LaSnBi (Cmcm) / r²SCAN / magnetic moment 0.00 μB/formula unit
Fe₅Pt₄Co (No. 47) / PBEsol / net magnetic moment per formula unit 17.05 μB
KFeO₂ (No. 61) / PBE (remark: in its own antiferromagnetic order) / total magnetic moment per formula unit 0.00 μB
Au4In3Pb3 (P3m1) / r²SCAN / magnetic moment 0.00 μB per formula unit
MgSn₂Cl₆ (No. 148) / r2SCAN+rVV10 / magnetic moment 0.00 μB per formula unit
delafossite AgAlO₂ (No. 166) / r2SCAN+rVV10 / total magnetic moment 0.00 μB/formula unit
La₂CrO₆ (No. 15) / r²SCAN / total spin moment 0.00 μB/formula unit
KU₂Se₆ (No. 71) / r²SCAN / total magnetic moment per formula unit 4.24 μB
Y₃Cu₈MgO₁₆ (No. 1) / r2SCAN+U (remark: the magnetic order is undecided) / magnetic moment per formula unit 1.00 μB
CrZrO₄ (No. 13) / r2SCAN+U / total magnetic moment 0.00 μB/formula unit
SrIn₂O₄ (No. 227) / r2SCAN+rVV10 / magnetic moment 0.00 μB/formula unit
MnFe₄Ga (No. 156) / r²SCAN / total spin moment 12.40 μB/formula unit
GdCuAu (Imm2) / r²SCAN / net magnetic moment 0.01 μB per formula unit
CoMn (No. 221) / AM05 / magnetic moment 4.03 μB/formula unit
Hf₂CoPt₃Si₄ (No. 21) / PBE (remark: another spin order may be lower) / magnetic moment 0.85 μB per formula unit
Bi2AlI5 (P21/m) / r2SCAN+rVV10 / total spin moment per formula unit 0.00 μB
NaTi₂CO₂ (No. 164) / r2SCAN+rVV10 / total spin moment 0.00 μB/formula unit
La2Be2SnO7 (P-421m) / r²SCAN / total spin moment 0.00 μB/formula unit
RbTiTe2 (C2/c) / r²SCAN (remark: the magnetic order is undecided) / net moment 1.0 μB per formula unit
RbTlI4 (I4mm) / r²SCAN / magnetic moment 0.00 μB per formula unit
WAl₂C₃ (No. 36) / r²SCAN / magnetic moment 0.00 μB/formula unit
V₁₂O₂₉ (No. 12) / r²SCAN (remark: the magnetic order is undecided) / net magnetic moment per formula unit 2.00 μB
PtTeCl₂ (No. 12) / rev-vdW-DF2 / net moment per formula unit 0.00 μB
Sr4PS2Cl (I4/mmm) / r²SCAN / magnetic moment 0.00 μB per formula unit